First-principles data

compound & space group & method & result \\
\hline
CdTe & - & r²SCAN+rVV10 & cell volume (8 atoms) 277.2 Å³ \\
Cs$_2$Ag$_2$HfSe$_4$ & #21 & PBEsol & conventional cell volume 548.0 Å³; number of formula units Z 2; volume per atom 30.44 Å³ \\